compound & space group & case & method & remark & result \\
\hline
Pr2Cu2O5 & Pbam, #55 & - & r2SCAN & - & mean electron mass 1.50 m_e \\
BaAg2TiS4 & I222, #23 & holes & r²SCAN + spin-orbit coupling & The undoped crystal's own electrons and holes change the coefficient by 10 μV/K or more up to 10¹⁸ per cm³ at 600 K and up to 10¹⁹ at 900 K, and the second set's often at heavier doping and lower temperature too. Those values hang on the gap, and on giving electrons and holes the same relaxation time. r2SCAN usually makes a gap too narrow. HSE06 gives these bands a gap of 1.25 eV & Seebeck coefficient at 600 K (doping 1e+18 per cm³) 451 μV/K; Seebeck coefficient at 600 K (doping 1e+19 per cm³) 272 μV/K; Seebeck coefficient at 600 K (doping 1e+20 per cm³) 109 μV/K \\
GaTaO4 & Pbcn & - & r2SCAN & - & electrons per atom (filled shells, Ga 4s) 0.5; band centre from the valence band top (filled shells, Ga 4s) -5.97 eV; electrons per atom (filled shells, Ga 4p) 0.7; band centre from the valence band top (filled shells, Ga 4p) -4.04 eV; electrons per atom (filled shells, Ta 5d) 2.2; band centre from the valence band top (filled shells, Ta 5d) -3.67 eV \\
C2H8NO6P & P21/c, #14 & - & r²SCAN+rVV10 & - & hole mass (at 3° from c) 6.4 m_e; hole mass (along b) 19 m_e; hole mass (at 3° from the normal to the bc plane) 38 m_e \\